First-principles data

At the DFT-HSE06 level, Hg3Ga2O6 [R-3c] shows a unit cell volume (hexagonal axes, 66 atoms) of 1265 Å³ and a volume per atom of 19.17 Å³.
At the DFT-PBEsol level, Ca3Sc2O7 [I4/mmm, tetragonal] shows a unit cell volume of 322.0 Å³, a number of formula units Z of 2 and a volume per atom of 13.42 Å³.
At the PBE+U level, Sn2NiF6 [Cmce] shows a unit cell volume of 558.7 Å³, a number of atoms in the cell of 36 and a volume per atom of 15.52 Å³.
According to r2SCAN+rVV10, Cs2NiI4 [P4/mmm, tetragonal] has a unit cell volume (7 atoms) of 339.1 Å³.
At the DFT-r2SCAN level, CuGeAs2 [I-42d, tetragonal] shows a unit cell volume of 340.0 Å³ and a number of atoms in the cell of 16.
According to r2SCAN+rVV10, Cu2MnHfS4 [C2/c, monoclinic] has a unit cell volume (32 atoms) of 571.2 Å³ and a volume per atom of 17.85 Å³.
According to DFT-PBEsol, Sr3Cu2Fe2O5Se2 [I4/mmm, tetragonal] has a unit cell volume (Z = 2) of 403.2 Å³.
At the DFT-PBEsol level, Ga2YBN4 [Pm] shows a unit cell volume of 91.27 Å³, a number of atoms in the cell of 8 and a volume per atom of 11.41 Å³.
At the DFT-r2SCAN level, Ca2BiI [P4/mmm, tetragonal] shows a unit cell volume (4 atoms) of 137.6 Å³.
At the DFT-r2SCAN level, cubic barium disilicide shows a unit cell volume of 306.1 Å³, a number of formula units Z of 4 and a volume per atom of 25.51 Å³.
At the DFT-PBEsol level, Fe2CoNi [P4/mmm, tetragonal] shows a unit cell volume (Z = 1) of 42.94 Å³.
At the PET-MAD-S 1.6 (machine-learned potential) level, LiBeAs [P-6m2, hexagonal] shows a unit cell volume of 43.28 Å³ and a number of formula units Z of 1.
At the DFT-PBEsol level, Ta4Mo3Ir [Im-3m, cubic] shows a unit cell volume (Z = 2) of 258.4 Å³ and a volume per atom of 16.15 Å³.
According to DFT-r2SCAN, Cu [R-3m] has a unit cell volume (hexagonal axes) of 102.9 Å³ and a number of atoms in the cell of 9.
At the vdW-DF3-opt2 level, Ga3AlAsBi3 [Pmm2, orthorhombic] shows a unit cell volume (Z = 1) of 239.2 Å³.
At the DFT-HSE06 level, Ca2Ga3Zn [Cm, monoclinic] shows a unit cell volume (12 atoms) of 255.9 Å³ and a volume per atom of 21.33 Å³.
At the DFT-r2SCAN level, Ba2CuAgO3 [Cm, monoclinic] shows a unit cell volume of 307.0 Å³, a number of atoms in the cell of 14 and a volume per atom of 21.93 Å³.
According to DFT-r2SCAN, Pd8Zn2P [P4/mmm, tetragonal] has a unit cell volume (Z = 1) of 161.3 Å³.
According to DFT-r2SCAN, MoNi4P [Pnma, orthorhombic] has a unit cell volume of 272.2 Å³ and a number of formula units Z of 4.
According to DFT-r2SCAN, Sr2Al6O11 [Pnnm, orthorhombic] has a unit cell volume (Z = 4) of 899.8 Å³ and a volume per atom of 11.84 Å³.
According to DFT-PBEsol, scandium tantalate [I41md, tetragonal] has a unit cell volume (Z = 4) of 283.4 Å³.
At the WC level, rock-salt KBr [Fm-3m] shows a unit cell volume of 283.8 Å³, a number of atoms in the cell of 8 and a volume per atom of 35.47 Å³.
According to DFT (LDA), Ge2ZrTiO6 [I4mm, tetragonal] has a unit cell volume of 253.1 Å³ and a number of atoms in the cell of 20.
According to DFT-PBEsol, KNaLiVTe4 [I-4] has a unit cell volume (Z = 2) of 527.1 Å³ and a volume per atom of 32.95 Å³.